{"compound": "Cr2NiO7", "space_group": "Cmcm", "method": "r²SCAN+U+rVV10", "remark": "the magnetic order is undecided", "total spin moment per formula unit [μB]": 0.00}
{"compound": "Th4Ge3Se", "space_group": "I4/mmm", "method": "r²SCAN+rVV10", "total spin moment per formula unit [μB]": 0.00}
{"compound": "K4P3H7", "space_group": "R3", "method": "DFT-r2SCAN", "total spin moment per formula unit [μB]": 0.00}
{"compound": "MnGeO2", "space_group": "P4/nmm", "method": "DFT-HSE06", "remark": "another spin order may be lower", "total spin moment per formula unit [μB]": 5.00}
{"compound": "CoFeMn2", "space_group": "P4/mmm", "method": "PBE+rVV10L", "remark": "other calculations of this phase find no net moment", "total spin moment per formula unit [μB]": 7.05}
{"compound": "Zn2Pu", "space_group": "Fd-3m", "method": "DFT-r2SCAN", "remark": "other calculations of this phase find no net moment", "total spin moment per formula unit [μB]": 5.47}
{"compound": "AlPt2", "space_group": "I4/mmm", "method": "DFT-r2SCAN", "total spin moment per formula unit [μB]": 0.00}
{"compound": "Bi3AsSe2", "space_group": "C2/c", "method": "r²SCAN+rVV10", "total spin moment per formula unit [μB]": 0.00}
{"compound": "Cs2MnCl6", "space_group": "Fm-3m", "method": "DFT-PBE", "total spin moment per formula unit [μB]": 0.00}
{"compound": "GdBN2", "space_group": "R-3c", "method": "DFT-r2SCAN", "total spin moment per formula unit [μB]": 0.00}
{"compound": "CuAgF3", "space_group": "Pnma", "method": "DFT-PBE", "total spin moment per formula unit [μB]": 0.00}
{"compound": "TaCsCl6", "space_group": "P4/nmm", "method": "r²SCAN+rVV10", "total spin moment per formula unit [μB]": 0.00}
{"compound": "ZrLiP8", "space_group": "P-1", "method": "DFT-PBEsol", "total spin moment per formula unit [μB]": 0.00}
{"compound": "NpZnGe2", "space_group": "P4/mmm", "method": "DFT-r2SCAN", "total spin moment per formula unit [μB]": 0.00}
{"compound": "La9BaGe2S8", "space_group": "R-3m", "method": "DFT-r2SCAN", "total spin moment per formula unit [μB]": 0.00}
{"compound": "Fe7Si", "space_group": "I4/mmm", "method": "DFT-r2SCAN", "total spin moment per formula unit [μB]": 16.68}
{"compound": "NiTiP8", "space_group": "P-31c", "method": "DFT-r2SCAN", "total spin moment per formula unit [μB]": 0.00}
{"compound": "Ni4Pt3Fe", "space_group": "Immm", "method": "PBEsol+SOC", "total spin moment per formula unit [μB]": 6.78}
{"compound": "ZnPdCe2O6", "space_group": "R-3", "method": "TASK", "remark": "another spin order may be lower", "total spin moment per formula unit [μB]": 2.0}
{"compound": "BaRa", "space_group": "Pm-3m", "method": "DFT-r2SCAN", "total spin moment per formula unit [μB]": 0.00}
{"compound": "TaRuNa2O6", "space_group": "P2_1/c", "method": "DFT-HSE06", "total spin moment per formula unit [μB]": 0.00}
{"compound": "Cd7MnSeTe7", "space_group": "Pmm2", "method": "BLYP", "remark": "another spin order may be lower", "total spin moment per formula unit [μB]": 5.00}
{"compound": "BaF2", "space_group": "P-62m", "method": "DFT-HSE06", "total spin moment per formula unit [μB]": 0.00}
{"compound": "EuYbSi4N7", "space_group": "P63mc", "method": "DFT-r2SCAN", "total spin moment per formula unit [μB]": 0.00}